First-principles data

- Li₂V₂O₅F₂ (Cc): DFT (r2SCAN) energy spacing of the two uppermost valence bands 0.00 eV
- RbLuO₂ (P6₃/mmc): DFT (r2SCAN) energy spacing of the two uppermost valence bands 0.00 eV
- Ag₃In(AsO₄)₂ (C2/m): DFT (r2SCAN) energy spacing of the two uppermost valence bands 0.37 eV
- C₁₇H₁₇ClN₂O₂ (Pc): r2SCAN+rVV10 energy spacing of the two uppermost valence bands 0.00 eV
- KAg₃Cl₄ (I4̄2m): r2SCAN+rVV10 energy spacing of the two uppermost valence bands 0.67 eV
- C₂₂H₁₃ClN₂ (P1̄): r2SCAN+rVV10 energy spacing of the two uppermost valence bands 0.21 eV
- RbLiSnSe₂ (C2/m): r2SCAN+rVV10 energy spacing of the two uppermost valence bands 0.39 eV
- Ca₂YW₂O₈(AsO₄) (I4₁/a): DFT (r2SCAN) energy spacing of the two uppermost valence bands 0.00 eV
- Ba2BiScTi2O9 (Cmmm): DFT (r2SCAN) energy spacing of the two uppermost valence bands 0.00 eV
- Cs2Pd3Te4 (Fmmm): r2SCAN+rVV10 energy spacing of the two uppermost valence bands 0.48 eV
- KLiLa₂Br₈ (P2/m): r2SCAN+rVV10 energy spacing of the two uppermost valence bands 0.00 eV
- Cs₄V₂O₇ (C2/m): DFT (r2SCAN) energy spacing of the two uppermost valence bands 0.00 eV
- Rb5Br4Cl (I4/mmm): r2SCAN+rVV10 energy spacing of the two uppermost valence bands 0.00 eV
- PdBr₃ (C2/c): r2SCAN+rVV10 energy spacing of the two uppermost valence bands 0.00 eV
- Cs₂Y₂ZrSe₆ (C2/m): r2SCAN+rVV10 energy spacing of the two uppermost valence bands 0.00 eV
- Cs₂RbHgF₅ (Immm): DFT (r2SCAN) energy spacing of the two uppermost valence bands 0.28 eV